Computed values

Crystal	Space group	Case	Method	Remark	Result
tetragonal Ge7Si	P-4m2	-	Tersoff (force field)	-	volume per atom 22.3 Å³ per atom
tetragonal O2TeY2	I4/mmm	-	DFT-HSE06	-	volume per atom 19.1 Å³ per atom
hexagonal RuSc6Se2	P-62m	-	PBEsol+DMFT	-	largest long-lived d-shell local moment in the paramagnetic state 0.074 Bohr magnetons; maximum short-time (τ = 0) d-shell moment 1.478 Bohr magnetons; quasiparticle mass enhancement 1.013
NiGe(010)/Ge(001) contact with As dopant atoms on interfacial Ge sites	-	1.55 x 10^14 cm^-2	DFT-HSE06	an idealized interface; the same calculation in r2SCAN failed its lab check	n-type SBH 0.59 eV; hole Schottky barrier height 0.16 eV
K3Na(SO4)2	P-3m1	electrons	r²SCAN + SOC	-	maximum PF/τ at 300 K 3.0 ×10¹⁰ W/(m K² s); maximum PF/τ at 600 K 8.3 ×10¹⁰ W/(m K² s); maximum PF/τ at 900 K 15 ×10¹⁰ W/(m K² s)
monoclinic AgBr8NpTl2	P2/m	-	r²SCAN+U	-	resistivity–mean free path product along the worst axis 128 ×10⁻¹⁶ Ω m²; charge-current spin polarization Pj -8 %
triclinic C8H13NO3	P-1	-	r²SCAN+rVV10	-	N 2p orbital occupancy per atom 3.2; band center ε_2p − E_VBM of occupied N states -3.25 eV
AgSO3F	C2/m	-	r²SCAN+rVV10	-	energy above hull (E_hull) 20 meV per atom; cohesive energy 3.91 eV/atom; D_calc 4.21 g/cm^3
glassy Hf31.5Mg6O49.4N13.1	-	-	r²SCAN+rVV10	a learned potential made the glass; this method failed its lab check; its conductivities tend to be low	Allen-Feldman thermal conductivity at 300 K 0.805 W/mK; thermal diffusivity at 300 K 0.322 mm²/s
(111)-oriented tetragonal CrIr2V surface	P4/mmm	-	DFT-r2SCAN	-	r2SCAN E_ads(H2O, molecular) -0.80 eV
monoclinic Pt6SnY2	C2/m	-	DFT-r2SCAN	-	elastic tensor component C44 25.7 GPa; elastic tensor component C55 41.3 GPa; elastic tensor component C66 75.1 GPa; elastic tensor component C15 9.5 GPa; elastic tensor component C25 -4.8 GPa; elastic tensor component C35 9.8 GPa
La3BO3N2	Pnma	at 600 K	DFT-r2SCAN	-	cubic anharmonicity of the forces at classical thermal amplitudes as a percentage of the harmonic term 19; percentage contribution of four-phonon processes to the scattering of heat-carrying phonons 15; tunnelling contribution as a percentage of thermal conductivity 34
AgAuTe2S2	P2/c	-	r²SCAN+rVV10	-	Ag 4d orbital occupancy per atom 9.8; barycentre of the filled part of the Ag 4d band referenced to the Fermi energy -4.08 eV; Au 5d orbital occupancy per atom 9.4; barycentre of the filled part of the Au 5d band referenced to the Fermi energy -5.21 eV; Te 5s orbital occupancy per atom 1.9; barycentre of the filled part of the Te 5s band referenced to the Fermi energy -11.50 eV
orthorhombic InMg2N4Sb	Pmn21	-	DFT-r2SCAN	-	bulk-to-shear modulus ratio 2.04; P-wave velocity VP 6.53 km s⁻¹; vt 3.56 km s⁻¹; mean sound speed 3.97 km s⁻¹; characteristic Debye temperature Θ 491 K; amorphous limit of the lattice thermal conductivity 1.3 W/mK
monoclinic C6MoTi5	C2/m	-	DFT-r2SCAN	-	bulk modulus 281 GPa
(100)-oriented tetragonal CoNi2Pt surface	I4/mmm	7.2 Å thick film	PBEsol+DMFT	-	largest long-lived d-shell local moment in the paramagnetic state 1.834 Bohr magnetons; maximum short-time (τ = 0) d-shell moment 1.955 Bohr magnetons
rock-salt PSc	Fm-3m	-	DFT-r2SCAN	-	imaginary dielectric function ε2 (interband only) at 3 eV 12; imaginary dielectric function ε2 (interband only) at 5 eV 11
tetragonal Au8Sb	I4/mmm	-	DFT-r2SCAN	-	optical dielectric constant (real part, 633 nm) -17; imaginary dielectric function ε2(633 nm) 13
tetragonal InPSr4	P4/mmm	-	DFT-r2SCAN	-	strontium electric field gradient (Vzz) -2.33 ×10²¹ V/m²; Sr quadrupolar coupling constant CQ (absolute value) 17.2 MHz; position of the highest-frequency peak in the strontium NQR spectrum 2.86 MHz; ηQ(In) 0.00
hexagonal AlC2Cr2Hf	P63/mmc	-	DFT-r2SCAN	-	volume per atom 12.3 Å³ per atom
tetragonal Ge3MgNi4Sr2	P-4m2	-	DFT-r2SCAN	-	average atomic basin volume of strontium from Bader analysis 17.5 Å3; average atomic basin volume of magnesium from Bader analysis 6.7 Å3; average atomic basin volume of nickel from Bader analysis 17.9 Å3; average atomic basin volume of germanium from Bader analysis 21.1 Å3
Sr2Cu(PO4)2	C2/m	(310) surface, ending in 2 O over O	DFT-r2SCAN	-	specific surface energy 0.62 J m⁻²
rhombohedral CdHgSeTe	R3m	Hg vacancy (V_Hg)	r²SCAN+rVV10 with HSE06 band edges	further charges may be stable	(2−/0) charge transition level above the VBM 0.15 eV; (2−/0) charge transition level below the CBM 0.25 eV
tetragonal H2In3Mg4	I4/mmm	-	DFT-PBEsol	-	bulk modulus 48 GPa